[r2SCAN+rVV10] SSe (Fddd): electron band mass = 0.90 m₀
[r²SCAN] BaInO5Ta (C2/c): electron band mass = 0.49 m₀